Calculated properties

1. lanthanum scandium oxide La3ScO6 in #148, at 600 K: DFT-r2SCAN cubic forces at classical thermal displacements percent of harmonic 20, four phonon percent of heat carrying phonons scattering 6, tunnelling percent of conductivity 21
2. manganese rhodium selenide Mn2RhSe4 in #8, at 600 K: DFT-r2SCAN cubic forces at classical thermal displacements percent of harmonic 29, four phonon percent of heat carrying phonons scattering 10, tunnelling percent of conductivity 23
3. CuAsSe in Pbcn, at 300 K: DFT-r2SCAN cubic forces at classical thermal displacements percent of harmonic 22, four phonon percent of heat carrying phonons scattering 11, tunnelling percent of conductivity 10
4. CuLa3GeS7 in #173, at 300 K: DFT-r2SCAN cubic forces at classical thermal displacements percent of harmonic 18, four phonon percent of heat carrying phonons scattering 4, tunnelling percent of conductivity 6
5. BeGeAs2 in #122, at 300 K: DFT-r2SCAN cubic forces at classical thermal displacements percent of harmonic 15, four phonon percent of heat carrying phonons scattering 6, tunnelling percent of conductivity 0.00
6. CsRbVS3 in C2/m, at 300 K: r2SCAN+rVV10 cubic forces at classical thermal displacements percent of harmonic 19, four phonon percent of heat carrying phonons scattering 14, tunnelling percent of conductivity 14
7. Ca5MnP4 in Cm, at 300 K: DFT-r2SCAN cubic forces at classical thermal displacements percent of harmonic 18, four phonon percent of heat carrying phonons scattering 8, tunnelling percent of conductivity 21
8. CuGaSeS in I212121, at 300 K: DFT-r2SCAN cubic forces at classical thermal displacements percent of harmonic 21, four phonon percent of heat carrying phonons scattering 13, tunnelling percent of conductivity 2